| Compound | Space group | Functional | Result |
|---|---|---|---|
| tetragonal Al3Au4CuSr2 | P-4m2, tetragonal | r²SCAN | N(EF) including spin-orbit coupling 0.46 per eV per atom |
| trigonal Zr2HfC3 | P-3m1, trigonal | r²SCAN | N(EF) including spin-orbit coupling 0.13 per eV per atom; E_coh with spin-orbit coupling 7.70 eV/atom |
| orthorhombic Ir2RuNi | Pmmm, orthorhombic | r²SCAN | N(EF) including spin-orbit coupling 1.07 per eV per atom; E_coh with spin-orbit coupling 5.87 eV/atom |
| tetragonal Al4Cu3PtCa2 | P-4m2, tetragonal | r²SCAN | N(EF) including spin-orbit coupling 0.44 per eV per atom; E_coh with spin-orbit coupling 4.00 eV/atom |
| tetragonal AlPtNi | I4mm, tetragonal | r²SCAN | N(EF) including spin-orbit coupling 0.42 per eV per atom; E_coh with spin-orbit coupling 5.07 eV/atom |
| tetragonal PdIrSrGe2 | I-4m2, tetragonal | r²SCAN | N(EF) including spin-orbit coupling 0.58 per eV per atom |
| hexagonal Zr5Sb3N | P63/mcm, hexagonal | r²SCAN | N(EF) including spin-orbit coupling 0.63 per eV per atom |
| HfFe4B4 | P42/nmc | r²SCAN | N(EF) including spin-orbit coupling 0.30 per eV per atom; E_coh with spin-orbit coupling 5.75 eV/atom |
| tetragonal Bi2GaSr | P4/mmm, tetragonal | r²SCAN+rVV10 | N(EF) including spin-orbit coupling 0.32 per eV per atom |
| hexagonal Pb3CuHf5 | P63/mcm, hexagonal | r²SCAN | N(EF) including spin-orbit coupling 0.69 per eV per atom |
| rhombohedral BiMg2N | R-3m, rhombohedral | r²SCAN | N(EF) including spin-orbit coupling 0.11 per eV per atom |
| YIrAl4Si2 | P4/mmm | r²SCAN | N(EF) including spin-orbit coupling 0.25 per eV per atom; E_coh with spin-orbit coupling 4.88 eV/atom |
| orthorhombic Au5PtPd6 | Cmmm, orthorhombic | r²SCAN | N(EF) including spin-orbit coupling 0.87 per eV per atom |
| tetragonal Rh2HfY | P4/mmm, tetragonal | r²SCAN | N(EF) including spin-orbit coupling 0.66 per eV per atom; E_coh with spin-orbit coupling 6.06 eV/atom |
| monoclinic PtNi6V2 | C2/m, monoclinic | r²SCAN | N(EF) including spin-orbit coupling 0.85 per eV per atom; E_coh with spin-orbit coupling 4.88 eV/atom |
| orthorhombic WCaB4 | Pbam, orthorhombic | r²SCAN | N(EF) including spin-orbit coupling 0.09 per eV per atom; E_coh with spin-orbit coupling 6.11 eV/atom |
| ZrNb2W | P4/mmm | r²SCAN | N(EF) including spin-orbit coupling 1.30 per eV per atom; E_coh with spin-orbit coupling 6.40 eV/atom |
| rhombohedral AuPd3Sb6Te2 | R-3, rhombohedral | r²SCAN | N(EF) including spin-orbit coupling 0.46 per eV per atom |
| monoclinic Sn2NpK3Te6 | C2/m, monoclinic | r²SCAN+rVV10 | N(EF) including spin-orbit coupling 0.37 per eV per atom |
| orthorhombic IrNi2Nb | Pmmn, orthorhombic | r²SCAN | N(EF) including spin-orbit coupling 0.41 per eV per atom; E_coh with spin-orbit coupling 5.88 eV/atom |
| orthorhombic W3Nb3Ta2 | Immm, orthorhombic | r²SCAN | N(EF) including spin-orbit coupling 0.79 per eV per atom; E_coh with spin-orbit coupling 7.13 eV/atom |